Simulation summary

With r²SCAN+rVV10, we obtain for Bi3Pd4MgSr2 [P-4m2, #115] an energy above hull of 51 meV/atom, a cohesive energy of 3.77 eV/atom, a states at Fermi level of 0.44 per eV per atom, an unenhanced Sommerfeld coefficient of 10.3 mJ/(mol K²), a density of 8.62 g/cm³ and a formation energy with spin-orbit coupling of -0.621 eV/atom.
Calculations on PtPdRb4As2 [C2/m, #12] with r²SCAN+rVV10 yield an energy above hull of 0.0 meV/atom, a cohesive energy of 2.99 eV/atom, a states at Fermi level of 0.24 per eV per atom, an unenhanced Sommerfeld coefficient of 4.56 mJ/(mol K²), a density of 5.55 g/cm³ and a formation energy with spin-orbit coupling of -0.481 eV/atom.
With r²SCAN, we obtain for CoMgLa2Ca [P4/mmm, #123] an energy above hull of 78 meV/atom, a cohesive energy of 3.28 eV/atom, a states at Fermi level of 0.81 per eV per atom, an unenhanced Sommerfeld coefficient of 9.55 mJ/(mol K²) and a density of 4.25 g/cm³.
With r²SCAN, harmonic, at constant volume, we obtain for In2VO8As [Amm2, #38] a harmonic heat capacity at 298 K by r2SCAN of 218 J/(mol K).
Calculations on Cd11Sr [I41/amd, #141] with r²SCAN yield an energy above hull of 0.0 meV/atom, a cohesive energy of 1.30 eV/atom, a states at Fermi level of 0.22 per eV per atom, an unenhanced Sommerfeld coefficient of 6.2 mJ/(mol K²) and a density of 7.94 g/cm³. Experimentally, Cd11Sr (I41/amd) has a density of 7.91 g/cm³ (BaCd11 type, X-ray density, X-ray powder diffraction).
With r²SCAN, harmonic, at constant volume, we obtain for AgTi2C [P-3m1, #164] a harmonic heat capacity at 298 K by r2SCAN of 81.2 J/(mol K).
Calculations on GaCu2AuS4 [I-42m, #121] with PBEsol+DMFT yield an electronic heat capacity coefficient γ of 17.560 mJ/(mol K²).
With r²SCAN, we obtain for Au15Ca2Sb2 [R-3m, #166] an energy above hull of 40 meV/atom, a cohesive energy of 3.45 eV/atom, a states at Fermi level of 0.29 per eV per atom, an unenhanced Sommerfeld coefficient of 12.9 mJ/(mol K²), a density of 14.09 g/cm³ and a formation energy with spin-orbit coupling of -0.259 eV/atom.